YPt4CuGa2 (space group No. 166) by r²SCAN → volume of the unit cell (hexagonal axes, 24 atoms) 398.4 Å³
Sr2OS (space group R-3m) by MACE-MPA-0 (machine-learned potential) → volume of the unit cell (hexagonal axes, Z = 3) 266.3 Å³
Sn3TeS2Se3 (space group No. 156) by HSE06+D3(BJ) → unit-cell volume (Z = 1) 220.1 Å³
hexagonal Ge2Sb2Te5 (space group No. 164) by r2SCAN+rVV10 → unit cell volume (9 atoms) 269.6 Å³
Mn2O3 (space group No. 62) by r²SCAN → unit-cell volume (20 atoms) 189.0 Å³
BiAlO3 (space group R-3c) by MACE-MPA-0 (machine-learned potential) → conventional cell volume (hexagonal axes, 30 atoms) 335.1 Å³, volume per atom 11.17 Å³
Y4Sb3S (space group No. 25) by r²SCAN → volume of the unit cell (Z = 1) 229.4 Å³
Ti2TaSi6 (space group No. 21) by r²SCAN → cell volume V 254.0 Å³, number of formula units Z 2
Nb2Mo7C6O2N2 (space group No. 164) by r²SCAN → unit cell volume (Z = 2) 405.5 Å³, volume per atom 10.67 Å³
chalcopyrite CuTlTe2 by r²SCAN → conventional cell volume (Z = 4) 503.1 Å³
Y2Pt10Zn3Ga (space group No. 38) by PET-OMat-S (machine-learned potential) → unit cell volume (32 atoms) 516.8 Å³
Fr4K2IBr5 (space group No. 8) by r²SCAN → unit cell volume (24 atoms) 1148 Å³
Ba3Mg3SbAs2H3 (space group No. 146) by GGA-PBEsol → unit cell volume (hexagonal axes) 808.7 Å³, number of atoms in the cell 36
GeSiO4 (space group Cmmm) by PET-OMAD-S+D3(BJ) (machine-learned potential) → unit cell volume 102.1 Å³, number of formula units Z 2
Y4NS3 (space group No. 139) by BEEF-vdW → volume of the unit cell (16 atoms) 318.0 Å³, volume per atom 19.88 Å³
RbNiO2 (space group No. 122) by r²SCAN → cell volume V 255.0 Å³, number of atoms in the cell 16
YScSe (space group No. 129) by GGA-PBEsol → volume of the unit cell (Z = 2) 126.4 Å³
AgScI4 (space group P2/m) by r2SCAN+rVV10 → volume of the unit cell 209.6 Å³, number of formula units Z 1, volume per atom 34.93 Å³
Sr2BN2I (space group No. 166) by GGA-PBE → conventional cell volume (hexagonal axes) 429.3 Å³, number of atoms in the cell 18
Co2Ni2Cu (space group No. 71) by EAM (force field) → volume of the conventional unit cell 111.8 Å³, number of formula units Z 2
Pb5Cd3S8 (space group R-3m) by r2SCAN+rVV10 → unit cell volume (hexagonal axes) 1142 Å³, number of atoms in the cell 48
GaAlSb2 (space group Cm) by GGA-PBE → unit cell volume (8 atoms) 241.1 Å³
La2Ru3CoPb4 (space group P-4m2) by GGA-PBEsol → cell volume (Z = 1) 226.7 Å³
Ti2SiGe (space group C2/m) by PET-MAD-S 1.6 (machine-learned potential) → cell volume V (8 atoms) 121.8 Å³, volume per atom 15.22 Å³